First-principles data

AlIn3O6(11-20) in No. 187, 5.1 Å slab | HSE | calculated band gap Eg: 2.51 eV
Rh2NpGe2 in No. 139 | r²SCAN | ε2^inter(0.5 eV): 38 | ε2^inter(0.75 eV): 39 | ε2^inter(1 eV): 30 | ε2^inter(1.25 eV): 24 | ε2^inter(1.5 eV): 20 | ε2^inter(2 eV): 16